At the PBE level, CaZrGe2Si2 (Imm2, no. 44) shows a cell volume (12 atoms) of 244.8 Å³ and a volume per atom of 20.40 Å³.
According to PBE, anti-CdI2-type Ti2O (P-3m1) has a cell volume (Z = 1) of 36.97 Å³.
At the PBEsol level, La4Cd3Ga (R-3m, no. 166) shows a cell volume (hexagonal axes) of 671.0 Å³ and a number of atoms in the cell of 24.
According to PBE, RbGdTe2 (R-3m) has a cell volume (hexagonal axes, Z = 3) of 465.4 Å³ and a volume per atom of 38.78 Å³.
According to r²SCAN+rVV10, CuSbTe2 (Cmc21, no. 36) has a cell volume (Z = 4) of 470.9 Å³ and a volume per atom of 29.43 Å³.
At the PBEsol level, Sn2Cd3SSe4 (R3m, no. 160) shows a cell volume (hexagonal axes) of 699.8 Å³ and a number of atoms in the cell of 30.
According to PET-MAD-S 1.6 (machine-learned potential), MoSiN2 (P3m1, no. 156) has a cell volume (4 atoms) of 41.48 Å³ and a volume per atom of 10.37 Å³.
At the BEEF-vdW level, Pd5SbP (P4/mmm, no. 123) shows a cell volume of 115.7 Å³ and a number of formula units Z of 1.
At the r²SCAN level, ThBeBH (P3m1, no. 156) shows a cell volume of 49.96 Å³ and a number of atoms in the cell of 4.
According to r²SCAN, Y2O3 (Pbcn, no. 60) has a cell volume (Z = 4) of 282.0 Å³.
According to PBEsol, AlIn5Sb6 (P31m, no. 157) has a cell volume (12 atoms) of 404.4 Å³.
According to r²SCAN+D3(BJ), WS2 (P-6m2, no. 187) has a cell volume (9 atoms) of 166.4 Å³ and a volume per atom of 18.49 Å³.
According to r²SCAN, Sc3FeN (Pm-3m, no. 221) has a cell volume (Z = 1) of 84.30 Å³ and a volume per atom of 16.86 Å³.
At the r²SCAN level, NaRh3B2 (P6/mmm, no. 191) shows a cell volume of 76.38 Å³ and a number of atoms in the cell of 6.
At the r²SCAN+rVV10 level, FeSbSe (P21/c) shows a cell volume of 213.2 Å³, a number of formula units Z of 4 and a volume per atom of 17.77 Å³.
According to r²SCAN, chalcopyrite-type ZnSnSb2 has a cell volume (16 atoms) of 505.3 Å³.